First-principles data

* HfMn4Zn (F-43m): SOGGA volume of the unit cell (24 atoms) 299.0 Å³, volume per atom 12.46 Å³
* CrScF₅ (C2/c): r2SCAN+U volume of the unit cell 379.7 Å³, number of formula units Z 4
* Cu₂CeNa₂Se₄ (C2/m): r2SCAN volume of the unit cell 408.4 Å³, number of formula units Z 2, volume per atom 22.69 Å³
* magnesium tungstate (MgWO₄) (Cmcm): PET-OMAD-S (machine-learned potential) volume of the unit cell 317.9 Å³, number of formula units Z 4, volume per atom 13.25 Å³
* indium molybdate (In₂Mo₃O₁₂) (Pbcn): r2SCAN volume of the unit cell (68 atoms) 1260 Å³
* hexagonal niobium diboride: r2SCAN+D3 volume of the unit cell (3 atoms) 27.36 Å³
* distrontium cuprate (Sr₂CuO₃) (Immm): rev-vdW-DF2 volume of the unit cell 174.8 Å³, number of atoms in the cell 12
* 54R-zinc sulfide (R3m): r2SCAN volume of the unit cell (hexagonal axes, Z = 54) 2115 Å³, volume per atom 19.58 Å³
* CePS4 (I41/acd): r2SCAN volume of the unit cell 2370 Å³, number of atoms in the cell 96
* Na₂TeO (P31m): SevenNet-0 (machine-learned potential) (remark: doubtful: it relaxed to a cell whose proportions differ from the given one's by over 8%) volume of the unit cell 279.7 Å³, number of formula units Z 3, volume per atom 23.31 Å³
* AuNb (P4/mmm): r2SCAN volume of the unit cell 34.77 Å³, number of atoms in the cell 2
* GeSi7 (Pm): PBE volume of the unit cell 332.6 Å³, number of atoms in the cell 16, volume per atom 20.79 Å³
* HfSnS4 (P21/m): r2SCAN+D3(BJ) volume of the unit cell (12 atoms) 272.5 Å³
* Ba (Im-3m): r2SCAN volume of the unit cell (2 atoms) 130.3 Å³, volume per atom 65.13 Å³
* NbCu₃Te₂S₂ (Cmm2): r2SCAN+rVV10 volume of the unit cell (16 atoms) 365.9 Å³
* Ba2ZrSnO6 (P4/mmm): rigid-ion Morse (force field) volume of the unit cell 144.3 Å³, number of formula units Z 1
* NbTaAl₂O₈ (Pnc2): MACE-MPA-0 (machine-learned potential) volume of the unit cell 249.5 Å³, number of formula units Z 2
* Ag₂SrBaP₂ (P3̄m1): MACE-MPA-0 (machine-learned potential) volume of the unit cell 149.9 Å³, number of formula units Z 1
* A15 V3Ga (Pm-3n): r2SCAN volume of the unit cell 107.4 Å³, number of atoms in the cell 8
* thallium tetrafluoroaluminate (TlAlF₄) (P4/mmm): PET-MAD-S 1.6 (machine-learned potential) volume of the unit cell 83.61 Å³, number of atoms in the cell 6
* V₂Ti₂CN (C2/m): r2SCAN volume of the unit cell (24 atoms) 281.0 Å³
* Cu₃Y₇Te₁₂ (P1): r2SCAN volume of the unit cell 689.0 Å³, number of atoms in the cell 22, volume per atom 31.32 Å³
* NbTaN (P3m1): SevenNet-l3i5 (machine-learned potential) volume of the unit cell (Z = 1) 41.24 Å³
* Ba2InSbSe5 (Cmc21): r2SCANh volume of the unit cell 1098 Å³, number of formula units Z 4, volume per atom 30.50 Å³